Computed values

La2VNiO6 (space group R-3), -1% biaxial strain in the (0001) plane / PET-OMat-S (machine-learned potential) (remark: not the ground state) / E_strain: 2.279 meV atom⁻¹ / average in-plane stress (tensile positive): -3.009 GPa
ordered InP0.25As0.25Sb0.5 (space group Pmm2), +0.5% biaxial strain in the (001) plane / PET-OMat-S+D3(BJ) (machine-learned potential) / E_strain: 0.285 meV atom⁻¹ / average in-plane stress (tensile positive): 0.296 GPa
Cd2SnPbGe2P2As2 (space group P1), +1.6% biaxial strain in the (100) plane, other dimensions held / HSE06 / E_strain: 4.777 meV atom⁻¹ / average in-plane stress (tensile positive): 1.858 GPa
Ca2Ti2SnO8 (space group C2/m), +3% uniaxial strain along [001] / rigid-ion Morse (force field) / E_strain: 7.607 meV atom⁻¹ / tension-positive uniaxial stress: 6.188 GPa
ScZr2Rh4Zn (space group R-3m), +3% biaxial strain in the (11-20) plane / PET-MAD-S 1.6 (machine-learned potential) / E_strain: 15.98 meV atom⁻¹ / average in-plane stress (tensile positive): 4.835 GPa
CoNiV2Sb4 (space group P-3m1), -1.5% biaxial strain in the (0001) plane / PET-OMAD-S (machine-learned potential) / E_strain: 3.541 meV atom⁻¹ / average in-plane stress (tensile positive): -2.082 GPa
lithium orthotantalate (space group C2/m), -1% biaxial strain in the (001) plane / PBEsol / E_strain: 1.320 meV atom⁻¹ / average in-plane stress (tensile positive): -2.324 GPa
27H-silicon carbide (space group P3m1), +0.5% uniaxial strain along [11-20] / r2SCAN / E_strain: 0.396 meV atom⁻¹ / tension-positive uniaxial stress: 2.455 GPa